{"formula": "CrBa2O4", "sg": "I4/mmm", "xc": "PBEsol+DMFT", "largest screened d-shell local moment in the paramagnetic phase [μB]": 1.892, "largest instantaneous d-shell moment m_inst [μB]": 2.335, "effective mass enhancement": 3.551}
{"formula": "Pt4PdNb5", "sg": "P4/mmm", "xc": "r2SCAN", "electric field gradient V_zz at Pd [×10²¹ V/m²]": -2.74, "EFG asymmetry parameter η at the Pd site": 0.00, "magnitude of e²qQ/h at the Pd site [MHz]": 43.7, "highest ν_NQR(Pd) [MHz]": 13.1}
{"formula": "FeLi2GeO4", "sg": "Pmn2_1", "xc": "r2SCAN+U", "cell volume per atom [A^3/atom]": 10.9}
{"formula": "Be2SnPbSb4", "sg": "I-4", "xc": "PET-OMAD-S (machine-learned potential)", "cell volume per atom [A^3/atom]": 28.0}
{"formula": "orthorhombic calcium titanium trioxide", "xc": "DD-r2SCANH", "difference between the lowest direct and fundamental band gaps (E_dir − E_g) in DD-r2SCANH [eV]": 0.00}
{"formula": "Pb2BeMgP4", "sg": "I-4", "xc": "PET-OMAD-S (machine-learned potential)", "elastic stiffness constant C44 [GPa]": 36.54, "Poisson's ratio ν_H in the Hill approximation": 0.301, "longitudinal sound speed in the polycrystalline material [km/s]": 4.316, "transverse wave speed c_T in a polycrystalline solid [km/s]": 2.301, "Debye temperature derived from elastic moduli [K]": 268.5}
{"formula": "La6AsP2S3", "sg": "C2/m", "xc": "r2SCAN+rVV10", "mean atoms-in-molecules (AIM) basin volume for La [Å^3]": 22.6, "mean atoms-in-molecules (AIM) basin volume for As [Å^3]": 33.5, "mean atoms-in-molecules (AIM) basin volume for P [Å^3]": 31.8, "mean atoms-in-molecules (AIM) basin volume for S [Å^3]": 29.5}
{"formula": "Sc2Al", "sg": "P63/mmc", "xc": "rVV10", "local spin moment on Sc [μB]": 0.00}